{"compound": "ZrRuPtIn", "space_group": "I-4m2", "method": "r²SCAN", "energy above hull (E_hull) [meV per atom]": 29, "cohesion energy [eV per atom]": 5.72, "total density of states (TDOS) at E_F [per eV per atom]": 0.25, "bare linear specific-heat coefficient γ_b [mJ/(mol K²)]": 2.40, "volumetric mass density [g cm⁻³]": 12.09, "E_form (SOC) [eV per atom]": -0.696}
{"compound": "Hf₆MoAl", "space_group": "I4/mmm", "method": "r²SCAN", "energy above hull (E_hull) [meV per atom]": 47, "cohesion energy [eV per atom]": 6.04, "total density of states (TDOS) at E_F [per eV per atom]": 0.75, "bare linear specific-heat coefficient γ_b [mJ/(mol K²)]": 14.08, "volumetric mass density [g cm⁻³]": 12.16, "E_form (SOC) [eV per atom]": -0.119}
{"compound": "NbVNi₂", "space_group": "P4/mmm", "method": "r²SCAN", "energy above hull (E_hull) [meV per atom]": 89, "cohesion energy [eV per atom]": 5.24, "total density of states (TDOS) at E_F [per eV per atom]": 0.93, "bare linear specific-heat coefficient γ_b [mJ/(mol K²)]": 8.72, "volumetric mass density [g cm⁻³]": 8.46}
{"compound": "NaVTe₂", "space_group": "C2/m", "method": "r2SCAN+rVV10", "energy above hull (E_hull) [meV per atom]": 0.0, "cohesion energy [eV per atom]": 3.55, "total density of states (TDOS) at E_F [per eV per atom]": 0.25, "bare linear specific-heat coefficient γ_b [mJ/(mol K²)]": 2.36, "volumetric mass density [g cm⁻³]": 5.28, "E_form (SOC) [eV per atom]": -0.778}
{"compound": "LiMg₂Ir", "space_group": "Fm-3m", "method": "r²SCAN", "energy above hull (E_hull) [meV per atom]": 0.0, "cohesion energy [eV per atom]": 3.38, "total density of states (TDOS) at E_F [per eV per atom]": 0.31, "bare linear specific-heat coefficient γ_b [mJ/(mol K²)]": 2.88, "volumetric mass density [g cm⁻³]": 6.54, "E_form (SOC) [eV per atom]": -0.333}
{"compound": "Zr3Nb", "space_group": "Cmcm", "method": "r²SCAN", "energy above hull (E_hull) [meV per atom]": 85, "cohesion energy [eV per atom]": 5.79, "total density of states (TDOS) at E_F [per eV per atom]": 1.09, "bare linear specific-heat coefficient γ_b [mJ/(mol K²)]": 10.24, "volumetric mass density [g cm⁻³]": 6.92, "experimental value": "Nb0.25Zr0.75 (alloy, Im-3m): Sommerfeld coefficient = 6.7 mJ/(mol K²) (polycrystal, arc-melted, annealed at 1000 C)"}
{"compound": "CaAu₂Al", "space_group": "Pnma", "method": "r²SCAN", "energy above hull (E_hull) [meV per atom]": 7, "cohesion energy [eV per atom]": 3.87, "total density of states (TDOS) at E_F [per eV per atom]": 0.32, "bare linear specific-heat coefficient γ_b [mJ/(mol K²)]": 3.00, "volumetric mass density [g cm⁻³]": 9.36, "E_form (SOC) [eV per atom]": -0.758}
{"compound": "SrCuZrS₃", "space_group": "Cmcm", "method": "r²SCAN", "energy above hull (E_hull) [meV per atom]": 105, "cohesion energy [eV per atom]": 5.01, "total density of states (TDOS) at E_F [per eV per atom]": 0.34, "bare linear specific-heat coefficient γ_b [mJ/(mol K²)]": 4.80, "volumetric mass density [g cm⁻³]": 4.64}
{"compound": "Ca₃MnNi₈", "space_group": "R3m", "method": "r²SCAN", "energy above hull (E_hull) [meV per atom]": 37, "cohesion energy [eV per atom]": 4.00, "total density of states (TDOS) at E_F [per eV per atom]": 0.63, "bare linear specific-heat coefficient γ_b [mJ/(mol K²)]": 17.9, "volumetric mass density [g cm⁻³]": 6.24}
{"compound": "Tl2AgPbBr6", "space_group": "P21/c", "method": "r2SCAN+rVV10", "energy above hull (E_hull) [meV per atom]": 41, "cohesion energy [eV per atom]": 2.77, "total density of states (TDOS) at E_F [per eV per atom]": 0.24, "bare linear specific-heat coefficient γ_b [mJ/(mol K²)]": 5.6, "volumetric mass density [g cm⁻³]": 6.35, "E_form (SOC) [eV per atom]": -0.725}
{"compound": "A15 V3Pt", "space_group": "Pm-3n", "method": "r²SCAN", "energy above hull (E_hull) [meV per atom]": 0.0, "cohesion energy [eV per atom]": 5.42, "total density of states (TDOS) at E_F [per eV per atom]": 1.03, "bare linear specific-heat coefficient γ_b [mJ/(mol K²)]": 9.72, "volumetric mass density [g cm⁻³]": 10.49, "E_form (SOC) [eV per atom]": -0.503}
{"compound": "Nb₄SnGeC₂", "space_group": "P-6m2", "method": "r²SCAN", "energy above hull (E_hull) [meV per atom]": 39, "cohesion energy [eV per atom]": 6.55, "total density of states (TDOS) at E_F [per eV per atom]": 0.49, "bare linear specific-heat coefficient γ_b [mJ/(mol K²)]": 9.20, "volumetric mass density [g cm⁻³]": 8.06, "E_form (SOC) [eV per atom]": -0.539}